First-principles data

crystal; space group; system; method; third-order force as a percentage of the second-order force for classical thermal displacements; percentage of the inverse lifetime of heat-carrying phonons due to four-phonon collisions; wave-like tunneling share of κL in percent
YSc2N3; P-3m1; at 300 kelvin; r2SCAN meta-GGA; 11; 5; 3